Computed values

With SCAN+rVV10, we obtain for normal spinel Mg2TiO4 in Fd-3m a volume of 10.4 Å³ per atom.
Calculations on Sc3S4 in I4/mmm with DFT-r2SCAN yield a volume of 19.7 Å³ per atom.
Calculations on Co3Sn4 in R-3m with DFT-r2SCAN yield a volume of 17.9 Å³ per atom.
With r2SCAN+SOC, we obtain for stannite Ag2ZnGeS4 a volume of 21.4 Å³ per atom.